Calculated properties

CsCu2Br3 (space group Cmcm) by SevenNet-0 (machine-learned potential) => volume of the conventional unit cell 743.8 Å³, number of formula units Z 4
CuNi₃O₆ (space group Cmmm, orthorhombic) by r2SCAN+U => volume of the conventional unit cell 189.4 Å³, number of atoms in the cell 20
Cl₉Cs₃Mn₂Tl (space group P-3m1, trigonal) by r2SCAN+U+rVV10 => volume of the conventional unit cell 425.6 Å³, number of formula units Z 1
AlAsInP (space group Cm, monoclinic) by MACE-MPA-0 (machine-learned potential) => volume of the conventional unit cell 595.3 Å³, number of atoms in the cell 24
Cs₂Te₃ (space group Cmc2₁, orthorhombic) by PET-OMat-S (machine-learned potential) => volume of the conventional unit cell (Z = 4) 966.2 Å³, volume per atom 48.31 Å³
Ga₃TiZn₃ (space group R-3m, rhombohedral) by DFT (r2SCAN) => volume of the conventional unit cell (hexagonal axes) 345.7 Å³, number of atoms in the cell 21
AuCuO₆V₂ (space group R3, rhombohedral) by r2SCAN+rVV10 (remark: doubtful: it relaxed to a cell whose proportions differ from the given one's by over 8%) => volume of the conventional unit cell (hexagonal axes, 30 atoms) 324.8 Å³
Mo2Ru3Ni3 (space group P-6m2) by DFT (r2SCAN) => volume of the conventional unit cell 103.6 Å³, number of formula units Z 1
Pt₂SrYZn (space group F222, orthorhombic) by DFT-PBEsol => volume of the conventional unit cell 446.1 Å³, number of formula units Z 4
Al₄AuCo₂ (space group Imm2, orthorhombic) by MACE-MPA-0 (machine-learned potential) (remark: doubtful: it relaxed to a cell whose proportions differ from the given one's by over 8%) => volume of the conventional unit cell (Z = 2) 193.3 Å³, volume per atom 13.81 Å³
CdPbAsSb (space group Cc) by optB88-vdW => volume of the conventional unit cell (16 atoms) 556.7 Å³
C₂HfSi₂V₃ (space group P3m1, trigonal) by hybrid DFT (HSE06) => volume of the conventional unit cell 96.13 Å³, number of formula units Z 1
Ba3RuFe2O9 (space group P-3m1) by r2SCAN+rVV10 => volume of the conventional unit cell 188.5 Å³, number of formula units Z 1, volume per atom 12.57 Å³
SeTe₂ (space group R3m, rhombohedral) by vdW-DF-C09 => volume of the conventional unit cell (hexagonal axes) 277.0 Å³, number of atoms in the cell 9
Ag₂SSnTe₂ (space group Cmc2₁, orthorhombic) by DFT (r2SCAN) => volume of the conventional unit cell 724.5 Å³, number of atoms in the cell 24
CdMgS₃SeZn₂ (space group Cm, monoclinic) by PET-OMAD-S (machine-learned potential) => volume of the conventional unit cell (16 atoms) 353.8 Å³, volume per atom 22.11 Å³